Computed values

formula  space group  functional  result
Ag3PdF6  P21/c  r²SCAN  isochoric heat capacity (50 K) 84 J/(mol K); isochoric heat capacity (100 K) 150 J/(mol K); isochoric heat capacity (200 K) 207 J/(mol K); isochoric heat capacity (298 K) 228 J/(mol K); isochoric heat capacity (600 K) 243 J/(mol K); isochoric heat capacity (1000 K) 247 J/(mol K)
RuCuGa2 intermetallic  Fm-3m, No. 225  PBEsol+DMFT  electronic heat capacity coefficient γ 4.984 mJ/(mol K²)